r2SCAN+U predicts that SrCo2(AsO4)2 [P-1] has a Cv (T = 50 K) of 47 J/(mol K), a Cv (T = 100 K) of 114 J/(mol K), a Cv (T = 200 K) of 198 J/(mol K), a Cv (T = 298 K) of 243 J/(mol K), a Cv (T = 600 K) of 296 J/(mol K) and a Cv (T = 1000 K) of 313 J/(mol K).
DFT-r2SCAN gives FNa<sub>5</sub>O<sub>16</sub>Si<sub>4</sub>Y<sub>4</sub> [I-4] a Cv (T = 50 K) of 81 J/(mol K), a Cv (T = 100 K) of 249 J/(mol K), a Cv (T = 200 K) of 447 J/(mol K), a Cv (T = 298 K) of 552 J/(mol K), a Cv (T = 600 K) of 678 J/(mol K) and a Cv (T = 1000 K) of 720 J/(mol K).
DFT-r2SCAN gives BeMgSe<sub>2</sub> [I-42d] a Cv (T = 50 K) of 21.2 J/(mol K), a Cv (T = 100 K) of 46.8 J/(mol K), a Cv (T = 200 K) of 74.8 J/(mol K), a Cv (T = 298 K) of 86.4 J/(mol K), a Cv (T = 600 K) of 96.0 J/(mol K) and a Cv (T = 1000 K) of 98.4 J/(mol K).
r2SCAN+rVV10 predicts that C10H12O14Y2 [P-1] has a Cv (T = 50 K) of 84 J/(mol K), a Cv (T = 100 K) of 198 J/(mol K), a Cv (T = 200 K) of 342 J/(mol K), a Cv (T = 298 K) of 445 J/(mol K), a Cv (T = 600 K) of 650 J/(mol K) and a Cv (T = 1000 K) of 775 J/(mol K).
DFT-r2SCAN gives BiIrO<sub>8</sub>Sc<sub>2</sub> [Cmmm] a Cv (T = 50 K) of 29 J/(mol K), a Cv (T = 100 K) of 85 J/(mol K), a Cv (T = 200 K) of 178 J/(mol K), a Cv (T = 298 K) of 228 J/(mol K), a Cv (T = 600 K) of 277 J/(mol K) and a Cv (T = 1000 K) of 290 J/(mol K).
r2SCAN+rVV10 predicts that AgO<sub>5</sub>Se<sub>2</sub> [C2/c] has a Cv (T = 50 K) of 39.2 J/(mol K), a Cv (T = 100 K) of 76.8 J/(mol K), a Cv (T = 200 K) of 127.2 J/(mol K), a Cv (T = 298 K) of 154.4 J/(mol K), a Cv (T = 600 K) of 184.8 J/(mol K) and a Cv (T = 1000 K) of 193.6 J/(mol K).
DFT-r2SCAN gives CaSeO4 [I41/a] a Cv (T = 50 K) of 15.0 J/(mol K), a Cv (T = 100 K) of 47.4 J/(mol K), a Cv (T = 200 K) of 87.6 J/(mol K), a Cv (T = 298 K) of 109.2 J/(mol K), a Cv (T = 600 K) of 135.6 J/(mol K) and a Cv (T = 1000 K) of 144.0 J/(mol K).
DFT-r2SCAN gives MgAs2O4 [P42/mbc] a Cv (T = 50 K) of 21.0 J/(mol K), a Cv (T = 100 K) of 53.9 J/(mol K), a Cv (T = 200 K) of 103.6 J/(mol K), a Cv (T = 298 K) of 131.6 J/(mol K), a Cv (T = 600 K) of 161.0 J/(mol K) and a Cv (T = 1000 K) of 169.4 J/(mol K).
DFT-r2SCAN predicts that F<sub>6</sub>Na<sub>2</sub>Pt [P321] has a Cv (T = 50 K) of 45.0 J/(mol K), a Cv (T = 100 K) of 99.9 J/(mol K), a Cv (T = 200 K) of 161.1 J/(mol K), a Cv (T = 298 K) of 188.1 J/(mol K), a Cv (T = 600 K) of 213.3 J/(mol K) and a Cv (T = 1000 K) of 220.5 J/(mol K).
r2SCAN+rVV10 gives Te<sub>2</sub>V<sub>3</sub> [I4/mmm] a Cv (T = 50 K) of 38.0 J/(mol K), a Cv (T = 100 K) of 81.5 J/(mol K), a Cv (T = 200 K) of 110.5 J/(mol K), a Cv (T = 298 K) of 118.0 J/(mol K), a Cv (T = 600 K) of 123.0 J/(mol K) and a Cv (T = 1000 K) of 124.0 J/(mol K).
r2SCAN+rVV10 predicts that Cl<sub>3</sub>CsLi<sub>2</sub> [Pbcn] has a Cv (T = 50 K) of 56.4 J/(mol K), a Cv (T = 100 K) of 89.4 J/(mol K), a Cv (T = 200 K) of 123.0 J/(mol K), a Cv (T = 298 K) of 135.6 J/(mol K), a Cv (T = 600 K) of 145.8 J/(mol K) and a Cv (T = 1000 K) of 148.2 J/(mol K).
r2SCAN+rVV10 predicts that BiSb<sub>3</sub>Te<sub>6</sub> [Cm] has a Cv (T = 50 K) of 153 J/(mol K), a Cv (T = 100 K) of 217 J/(mol K), a Cv (T = 200 K) of 240 J/(mol K), a Cv (T = 298 K) of 245 J/(mol K), a Cv (T = 600 K) of 248 J/(mol K) and a Cv (T = 1000 K) of 249 J/(mol K).